First-principles data

[r2SCAN and r2SCAN+rVV10] Cs2ZrSe3 (Cmcm): ε_∞ = 4.61, vibrational part of the static dielectric constant = 5.08, refractive index (RI) = 2.15, birefringence Δn = 0.433, reflectivity below the band gap = 0.133, electronic polarizability α_e = 28.8 Å³ per formula unit
[DFT-HSE06] Ca6Si2O (Fm-3m): ε_∞ = 13.6, refractive index (RI) = 3.69, birefringence Δn = 0.000, reflectivity below the band gap = 0.329, electronic polarizability α_e = 41.8 Å³ per formula unit
[r2SCAN+U and HSE06] Ba4LaCrTi4O15 (Cmmm) (remark: has imaginary modes): ε_∞ = 5.37, refractive index (RI) = 2.32, birefringence Δn = 0.018, reflectivity below the band gap = 0.158, electronic polarizability α_e = 44.4 Å³ per formula unit, highest infrared-active longitudinal optical mode frequency = 721 cm^-1
[DFT-r2SCAN] RbSb(SO4)F2 (Pna21): ε_∞ = 2.66, vibrational part of the static dielectric constant = 8.43, refractive index (RI) = 1.63, birefringence Δn = 0.099, reflectivity below the band gap = 0.057, electronic polarizability α_e = 12.3 Å³ per formula unit
[DFT-HSE06] BaWNF5 (Cm): ε_∞ = 2.54, frequency of the lowest Γ-point optical mode = 38 cm^-1, highest Γ-point phonon frequency including LO–TO splitting = 1155 cm^-1
[DFT-HSE06] La3ScAl2O9 (P-3m1): ε_∞ = 4.40, refractive index (RI) = 2.10, birefringence Δn = 0.004, reflectivity below the band gap = 0.126, electronic polarizability α_e = 22.1 Å³ per formula unit
[DFT-HSE06] Rb2AgNbSe4 (Fddd): ε_∞ = 4.46, refractive index (RI) = 2.11, birefringence Δn = 0.271, reflectivity below the band gap = 0.128, electronic polarizability α_e = 32.3 Å³ per formula unit
[DFT-r2SCAN] Zn2ScSbO6 (R3): ε_∞ = 4.22, vibrational part of the static dielectric constant = 14.3, refractive index (RI) = 2.06, birefringence Δn = 0.032, reflectivity below the band gap = 0.119, electronic polarizability α_e = 13.7 Å³ per formula unit